We ran DFT (PBEsol) on LiInS2 (#26) and found that its phonon-screened binding energy E_b of the lowest-energy exciton is 0.0543 eV, its lowest-exciton radius r_exc including lattice polarization is 16.5 angstrom, its relative decrease in lowest-exciton binding energy from ionic screening is 46 %, its 90th-percentile phonon energy weighted by contribution to ionic screening is 51 meV and its direct exciton binding energy relative to the highest polar optical phonon energy is 1.06.